Computed values

r2SCAN+rVV10 gives C23H30O9 (P1) an elastic constant (C45) of -1.4 GPa, an elastic constant (C46) of 0.0 GPa and an elastic constant (C56) of -0.2 GPa.

r2SCAN predicts that Y2O2(O2) (C2/m) has an elastic constant (C11) of 194 GPa, an elastic constant (C12) of 157 GPa, an elastic constant (C13) of 102 GPa, an elastic constant (C22) of 236 GPa, an elastic constant (C23) of 119 GPa and an elastic constant (C33) of 220 GPa.

r2SCAN predicts that Co4 Ga1 Se8 (F-43m, #216) has an elastic constant (C11) of 101 GPa, an elastic constant (C12) of 56.3 GPa and an elastic constant (C44) of 15.8 GPa.

r2SCAN and HSE06 gives santarosaite (CuB2O4) an elastic constant (C11) of 388 GPa, an elastic constant (C12) of 100 GPa, an elastic constant (C13) of 107 GPa, an elastic constant (C33) of 313 GPa, an elastic constant (C44) of 112 GPa and an elastic constant (C66) of 92.5 GPa.

r2SCAN gives Al1 As2 O7 Rb1 (P-1, #2) an elastic constant (C11) of 141 GPa, an elastic constant (C12) of 51.2 GPa, an elastic constant (C13) of 17.9 GPa, an elastic constant (C22) of 146 GPa, an elastic constant (C23) of 32.3 GPa and an elastic constant (C33) of 103 GPa.

r2SCAN gives Cu5 Ni1 Zn1 (Cm, #8) an elastic constant (C11) of 248 GPa, an elastic constant (C12) of 141 GPa, an elastic constant (C13) of 104 GPa, an elastic constant (C22) of 207 GPa, an elastic constant (C23) of 142 GPa and an elastic constant (C33) of 246 GPa.

r2SCAN predicts that Ga1 Li1 Mo2 O8 (P-1, #2) has an elastic constant (C45) of -4.3 GPa, an elastic constant (C46) of -4.9 GPa and an elastic constant (C56) of 2.7 GPa.

r2SCAN gives NbRh8 (I4/mmm) an elastic constant (C11) of 494 GPa, an elastic constant (C12) of 117 GPa, an elastic constant (C13) of 205 GPa, an elastic constant (C33) of 411 GPa, an elastic constant (C44) of 187 GPa and an elastic constant (C66) of 112 GPa.

r2SCAN+rVV10 predicts that Br5 Rb4 Tl1 (I4/m, #87) has an elastic constant (C11) of 37.1 GPa, an elastic constant (C12) of 9.8 GPa, an elastic constant (C13) of 3.9 GPa, an elastic constant (C33) of 42.7 GPa, an elastic constant (C44) of 3.2 GPa and an elastic constant (C66) of 9.1 GPa.

r2SCAN gives K<sub>4</sub>Ni(N<sub>3</sub>)<sub>6</sub>·2H<sub>2</sub>O (P-1, #2) an elastic constant (C44) of 4.1 GPa, an elastic constant (C55) of 6.4 GPa, an elastic constant (C66) of 11.2 GPa, an elastic constant (C14) of -2.2 GPa, an elastic constant (C15) of 0.6 GPa and an elastic constant (C16) of 0.3 GPa.

r2SCAN+rVV10 predicts that As1 In1 S3 (Cmc2<sub>1</sub>, #36) (remark: elastically unstable) has an elastic constant (C44) of -6.7 GPa, an elastic constant (C55) of 34.7 GPa and an elastic constant (C66) of 16.6 GPa.

r2SCAN predicts that SrZn2P2 (P-3m1) has an elastic constant (C11) of 146 GPa, an elastic constant (C12) of 33.0 GPa, an elastic constant (C13) of 34.9 GPa, an elastic constant (C33) of 134 GPa, an elastic constant (C44) of 38.7 GPa and an elastic constant (C14) of 8.2 GPa.

r2SCAN+rVV10 gives olivine-type Ca<sub>2</sub>GeS<sub>4</sub> an elastic constant (C11) of 55.5 GPa, an elastic constant (C12) of 36.6 GPa, an elastic constant (C13) of 31.9 GPa, an elastic constant (C22) of 69.6 GPa, an elastic constant (C23) of 35.6 GPa and an elastic constant (C33) of 92.9 GPa.

r2SCAN predicts that MgTi4Co5 (P4/mmm) has an elastic constant (C11) of 256 GPa, an elastic constant (C12) of 83.0 GPa, an elastic constant (C13) of 70.2 GPa, an elastic constant (C33) of 212 GPa, an elastic constant (C44) of 86.1 GPa and an elastic constant (C66) of 92.4 GPa.

r2SCAN predicts that Ga2 La1 Ni4 Y1 (P-6m2, #187) has an elastic constant (C11) of 189 GPa, an elastic constant (C12) of 83.0 GPa, an elastic constant (C13) of 55.7 GPa, an elastic constant (C33) of 117 GPa and an elastic constant (C44) of 22.4 GPa.

r2SCAN gives Bi2 Hf1 Mg1 Pt2 (I-42d, #122) an elastic constant (C11) of 159 GPa, an elastic constant (C12) of 83.3 GPa, an elastic constant (C13) of 81.2 GPa, an elastic constant (C33) of 163 GPa, an elastic constant (C44) of 45.8 GPa and an elastic constant (C66) of 41.8 GPa.